{"formula": "Hf2O", "sg": "P-3m1, no. 164", "xc": "PBEsol", "cell volume V [Å³]": 45.12, "number of formula units Z": 1}
{"formula": "Ca5ScIn6", "sg": "Immm", "xc": "r2SCAN", "volume of the unit cell (24 atoms) [Å³]": 651.6}